DFT results

At the r2SCAN meta-GGA level, PdZrHfH2 [I4mm, #107] shows a D_calc of 9.88 g/cm3, a decomposition energy (negative if stable) of 78 meV atom⁻¹, a cohesive energy of 4.74 eV per atom and a DOS at the Fermi level of 0.66 per eV per atom. According to r2SCAN meta-GGA, B2 RuAl [Pm-3m] (+0.8% uniaxial strain along [110]) has a DOS near EF (about ±0.2 eV) of 0.750 states/eV per atom, a mean Fermi velocity ⟨vF⟩ of 5.825 10⁵ m/s, an intraband plasma frequency ωp (isotropic average) of 8.001 eV, a ⟨ρλ⟩ (orientational average) of 5.579 10⁻¹⁶ Ω m², a strain energy per atom of 0.823 meV atom⁻¹ and a uniaxial stress (tension positive) of 2.471 GPa. According to PET-OMAD-S (machine-learned potential), ordered KMgSb0.25P0.75 [I4mm, #107] has a transverse acoustic velocity vT in polycrystalline form of 2.683 km s⁻¹ and an elastic Debye temperature θD of 297.6 K. At the r2SCAN meta-GGA level, TaCo2CsSe6 [P-31m, #162] shows a D_calc of 5.37 g/cm3, a decomposition energy (negative if stable) of 46 meV atom⁻¹ and a cohesive energy of 4.04 eV per atom. At the r2SCAN meta-GGA level, the (111) surface of PaRu2OsB [P4/mmm] shows a γ_surf of 2.6 J/m². According to r2SCAN meta-GGA, ZnMn2Se4 [Fd-3m] has a net magnetic moment μ of 1.1 μB/atom. According to r2SCAN meta-GGA, Fe2MnCsSe4 [P2, #3] has a volume per atom of 31 Å³ per atom. According to r2SCAN+rVV10, Ga2RaH [P3m1, #156] has a net magnetic moment μ of 0.0 μB/atom.